Simulation summary

GLLB-SC predicts that CdPb3SeTe3 [Cm, No. 8] (+3% biaxial strain parallel to (001), zero out-of-plane strain) (remark: doubtful) has a directionally averaged hole effective mass (harmonic mean) of 0.421 m_0.
DFT-PBEsol predicts that Sn4PdNiOs2Ta4 [I-4, No. 82] has a directionally averaged hole effective mass (harmonic mean) of 0.443 m_0, a Voigt–Reuss–Hill shear modulus of 75.21 GPa, a polycrystalline Young's modulus (Hill) of 197.7 GPa, a C11 of 270.0 GPa and a C12 of 130.4 GPa.
DFT (LDA) predicts that ordered Ga0.5Al0.5Sb [Pmm2, No. 25] has a directionally averaged hole effective mass (harmonic mean) of 0.107 m_0, a Voigt–Reuss–Hill shear modulus of 31.96 GPa, a polycrystalline Young's modulus (Hill) of 80.79 GPa, a Hill-averaged Poisson ratio of 0.264 and an empirically predicted hardness HV of 4.825 GPa. In experiments on Ga0.5Al0.5Sb (alloy, F-43m), the Knoop hardness is 335 kgf/mm², or 3.29 GPa (polycrystal).
DFT (LDA) gives C4H3As3 [Pc] a directionally averaged hole effective mass (harmonic mean) of 3.676 m_0.
LMBJ gives Al3PAs2 [I-4m2] a directionally averaged hole effective mass (harmonic mean) of 0.338 m_0.
rVV10 predicts that C12H14N4O2 [P2_1/c, No. 14] (remark: doubtful) has a directionally averaged hole effective mass (harmonic mean) of 6.624 m_0.
DFT (LDA) gives zirconium tin sulfide (Zr4SnS10) [C2/m, No. 12] a directionally averaged hole effective mass (harmonic mean) of 0.847 m_0.
r²SCAN+rVV10 predicts that PbInTlBr2I2 [Cm, No. 8] (remark: doubtful) has a directionally averaged hole effective mass (harmonic mean) of 0.925 m_0.